{"formula": "Ti3ZrC2As2", "sg": "P3m1", "case": "in the unit cell of Ti3TaC2As2", "xc": "rSCAN", "average DOS within approximately ±0.2 eV of the Fermi level [states/eV per atom]": 0.613}
{"formula": "BaNiRu2O8", "sg": "C2/m", "xc": "r²SCAN", "antiferromagnetic-to-paramagnetic transition temperature [K]": 172, "T_MFA [K]": 329, "Weiss temperature [K]": -315, "spin-wave bandwidth [meV]": 154, "max. magnon speed [km/s]": 11, "magnon velocity (minimum) [km/s]": 4.3}
{"formula": "Mg7S3Te4", "sg": "Imm2", "xc": "GGA-PBEsol", "frequency of the lowest Γ-point optical mode (negative values denote imaginary frequencies) [cm-1]": 31.38}
{"formula": "MnThTe3", "sg": "Cmcm", "xc": "r²SCAN+rVV10", "rms displacement u_rms of Mn along [100] at T = 298 K [Å]": 0.159, "rms displacement of Mn along the b axis at 298 K [Å]": 0.141, "rms vibrational amplitude of manganese in the c direction at 298 K [Å]": 0.110, "rms displacement u_rms of Th along [100] at T = 298 K [Å]": 0.079, "rms displacement of Th along the b axis at 298 K [Å]": 0.104, "rms vibrational amplitude of thorium in the c direction at 298 K [Å]": 0.092}